formula  space group  functional  result
La6N5  C2/m, no. 12  r²SCAN+rVV10  largest atomic moment 0.03 μB; magnetisation 0.06 T; size of the spin polarisation at Fermi level 1 %
NiBiSe  P3m1, no. 156  r²SCAN+rVV10  volume 20.7 Å³ per atom